First-principles data

* Y2Cu3GaGe4 (P-4m2), neutral Ge-on-Cu antisite (4-fold site), 30-atom cell, from the pure elements: rev-vdW-DF2 (remark: doubtful: it includes the strain energy of another functional's geometry) E<sub>form</sub> 2.08 eV
* Rb<sub>2</sub>SiAs<sub>2</sub> (No. 72), neutral Si-site vacancy (VSi), pure-element reservoirs, 30-atom supercell: HSE E<sub>form</sub> 2.91 eV
* CdZnSnSe<sub>4</sub> (No. 82), neutral O interstitial (O<sub>i</sub>), pure-element reservoirs, 35-atom supercell: MACE-MPA-0 (machine-learned potential) E<sub>form</sub> -0.50 eV
* Tm<sub>2</sub>Ni<sub>12</sub>P<sub>7</sub> (No. 174), neutral Tm-site vacancy (VTm), 1d position, fractional coordinates 1/3, 2/3, 0.5, thulium-rich environment: r²SCAN E<sub>form</sub> 3.88 eV
* Sc<sub>3</sub>In<sub>3</sub>AlN<sub>7</sub> (No. 160), neutral Al-on-Sc antisite defect (AlSc) (site 3 of 3), pure-element reservoirs, 42-atom supercell: GGA-PBEsol E<sub>form</sub> 1.92 eV
* ScInGe<sub>2</sub>O<sub>7</sub> (No. 5), neutral In interstitial (In<sub>i</sub>), pure-element reservoirs, 33-atom supercell: HSE (remark: doubtful: it includes the strain energy of another functional's geometry) E<sub>form</sub> 4.69 eV
* Sr<sub>2</sub>Ta<sub>5</sub>O<sub>9</sub> (No. 123), neutral Ta-site vacancy (VTa) (6-fold site), pure-element reservoirs, 32-atom supercell: r²SCAN E<sub>form</sub> 4.90 eV
* Al3B2N5 (R3m), neutral Al vacancy (site 2 of 3), 40-atom cell, from the pure elements: rMS-RPBEl (remark: doubtful: it includes the strain energy of another functional's geometry) E<sub>form</sub> 7.32 eV
* Co<sub>2</sub>Pt<sub>5</sub>Ni<sub>5</sub> (No. 12), neutral Co-site vacancy (VCo), pure-element reservoirs, 36-atom supercell: PET-OMat-S (machine-learned potential) E<sub>form</sub> 1.41 eV
* CaH<sub>2</sub>O<sub>2</sub>-II, neutral H-site vacancy (VH) (site 2 of 2), pure-element reservoirs, 40-atom supercell: GGA-PBEsol E<sub>form</sub> 3.01 eV
* Mg<sub>4</sub>Au<sub>3</sub>Ge (No. 123), neutral Au-site vacancy (VAu) (next to 6 Au and 8 Mg), pure-element reservoirs, 32-atom supercell: GGA-PBEsol E<sub>form</sub> 1.14 eV
* Y<sub>3</sub>VPd<sub>12</sub> (No. 123), neutral Y-site vacancy (v<sub>Y</sub>) (site 1 of 2), pure-element reservoirs, 32-atom supercell: GGA-PBEsol E<sub>form</sub> 5.67 eV
* HfZrO4 (P-4m2), neutral Hf vacancy, Hf-rich: r²SCAN E<sub>form</sub> 15.14 eV
* Au<sub>2</sub>Ga<sub>2</sub>Sb (No. 194), neutral Ga-site vacancy (VGa), Ga-rich limit: r²SCAN E<sub>form</sub> 0.58 eV
* Cs<sub>2</sub>Zn<sub>3</sub>S<sub>4</sub> (No. 72), neutral Zn-site vacancy (VZn) (site 1 of 2), pure-element reservoirs, 36-atom supercell: r²SCAN E<sub>form</sub> 4.41 eV
* BaPbO<sub>2</sub> (No. 14), neutral Pb-site vacancy (VPb), Pb-rich limit: r²SCAN E<sub>form</sub> 4.15 eV
* ZrNiGa (No. 189), neutral Zr-site vacancy (VZr), Zr-rich limit: r²SCAN E<sub>form</sub> 3.72 eV
* Ti2SiAs3 (P-4m2), neutral As-on-Si antisite, 48-atom cell, from the pure elements: optB88-vdW (remark: doubtful: it includes the strain energy of another functional's geometry) E<sub>form</sub> 0.39 eV
* TiSn<sub>3</sub>S<sub>7</sub>Se (No. 160), neutral S-site vacancy (VS) (site 3 of 3), pure-element reservoirs, 24-atom supercell: PET-OMAD-S (machine-learned potential) E<sub>form</sub> 1.30 eV
* YFeSi (No. 129), neutral Fe-site vacancy (VFe), pure-element reservoirs, 24-atom supercell: MACE-MPA-0 (machine-learned potential) E<sub>form</sub> 1.11 eV
* GeSi<sub>4</sub>C<sub>5</sub> (No. 5), neutral C-site vacancy (VC) (site 3 of 3), pure-element reservoirs, 40-atom supercell: PET-OMAD-S (machine-learned potential) E<sub>form</sub> 2.46 eV
* In4NP2As (Pm), neutral As-on-N antisite, 32-atom cell, from the pure elements: SOGGA11 (remark: doubtful: it includes the strain energy of another functional's geometry) E<sub>form</sub> -1.90 eV
* TaW<sub>3</sub>Mo<sub>4</sub> (No. 47), neutral Ta-site vacancy (VTa), pure-element reservoirs, 32-atom supercell: r²SCAN E<sub>form</sub> 4.60 eV
* Sr2Cu2ZrSe5 (C2/m), neutral Cu vacancy, 30-atom cell, from the pure elements: r²SCAN E<sub>form</sub> 0.57 eV